DFT results

Within DFT-r2SCAN, AgScSe2 (R3m, no. 160) is found to have a hole mass (in the ab plane) of 0.43 m_e and a hole mass (along c) of 0.89 m_e.

Within DFT-r2SCAN, ε-Cu3Sb (Pmmn, no. 59) is found to have a shear modulus of 25 GPa and a Young's modulus of 70 GPa.

Within DFT-r2SCAN, NiPd4Cu3 (Im-3m, no. 229) is found to have a density of 10.59 g/cm³, an energy above competing phases of 16 meV/atom, a cohesive energy of 4.17 eV/atom and a states at Fermi level of 0.39 per eV per atom.

VAu3 (P4/nmm) was studied in DFT-r2SCAN, where its states at Fermi level with spin-orbit coupling equals 0.30 per eV per atom.

A random alloy of ZnSi0.125Ge0.875N2 (Pna21) was studied in DFT-r2SCAN, where its mixing energy equals 3.0 meV/atom, its interaction parameter equals 0.110 eV per shared site, its density equals 5.94 g/cm³ and its volume above Vegard's law equals 0.0 %.

Within DFT-r2SCAN, MgSnP2 (I-42d, no. 122) is found to have a refractive indices for light polarised (across c) of 2.826 and a refractive indices for light polarised (along c) of 2.917.

Within r2SCAN+rVV10, Co2FeSi(111) (Fm-3m)/Rb2PbCl6(111) (Fm-3m) is found to have a shortest distance across of 2.35 Å and an interface dipole of -0.881 eV.

Within DFT-r2SCAN, MoBSb (C2/m, no. 12) is found to have a magnetic moment of 0.00 μB per atom.